{"formula": "beta-cristobalite SiO2", "sg": "I-42d", "case": "+1.5% isotropic strain within the (001) plane", "xc": "BKS (force field)", "remark": "doubtful", "E_strained − E_unstrained [meV/atom]": 3.247, "mean in-plane stress (negative in compression) [GPa]": 2.027}